Within DFT (PBEsol), ordered Mg0.5Cd0.5O [P4/mmm] (remark: doubtful) is found to have an overall Grueneisen parameter (T = 300 K) of 2.511.